Simulation summary

Crystal  Symmetry  Method  Remark  Result
cesium terbium cadmium selenide CsTbCdSe3  Cmcm  BEEF-vdW  -  conventional cell volume 805.7 Å³; number of atoms in the cell 24
dysprosium platinum silicide DyPt2Si2  P4/nmm  DFT (r2SCAN)  -  conventional cell volume 170.7 Å³; number of formula units Z 2
Sc-Zr-Ag-Al compound ScZr2Ag3Al3  Amm2  hybrid DFT (HSE06)  -  conventional cell volume (18 atoms) 337.9 Å³
V-Re-Al compound V3Re2Al  P4/mmm  DFT (PBEsol)  -  conventional cell volume 82.30 Å³; number of formula units Z 1; volume per atom 13.72 Å³
lithium silver magnesium sulfide LiAgMgS2  P3m1  DFT (r2SCAN)  -  conventional cell volume (5 atoms) 87.65 Å³; volume per atom 17.53 Å³
Sc3MgIn2  P4/mmm  DFT (r2SCAN)  -  conventional cell volume 134.6 Å³; number of atoms in the cell 6
lanthanum platinum silicide LaPt2Si2  Fmmm  r2SCAN+SOC  doubtful: it relaxed to a cell whose proportions differ from the given one's by over 8%  conventional cell volume (Z = 4) 364.9 Å³
ordered inverse spinel magnesium orthostannate  P4122  DFT (r2SCAN)  -  conventional cell volume (Z = 4) 322.8 Å³
Cl2CsI3  Amm2  r2SCAN+rVV10  -  conventional cell volume 468.2 Å³; number of atoms in the cell 12
delafossite silver indium oxide  -  revPBE+D3(BJ)  -  conventional cell volume (hexagonal axes) 179.7 Å³; number of formula units Z 3
Zr4AuSnC2  P-6m2  MACE-MPA-0 (machine-learned potential)  -  conventional cell volume (Z = 1) 141.2 Å³
Sr-Ca-Pt-Ga compound SrCaPt2Ga  Imm2  hybrid DFT (HSE06)  -  conventional cell volume 226.6 Å³; number of atoms in the cell 10
ordered Hf0.5Ti0.5Si0.5Ge0.5  Pmmm  PET-OMat-S (machine-learned potential)  -  conventional cell volume 68.07 Å³; number of atoms in the cell 4
Li6CSe  P-6m2  DFT (r2SCAN)  doubtful  conventional cell volume (8 atoms) 104.8 Å³
zirconium platinum gallium antimonide Zr2Pt2GaSb  I-42d  hybrid DFT (HSE06)  -  conventional cell volume (Z = 4) 493.1 Å³
La-Pt-Sn compound La2Pt6Sn  C2/m  DFT (r2SCAN)  -  conventional cell volume 361.4 Å³; number of atoms in the cell 18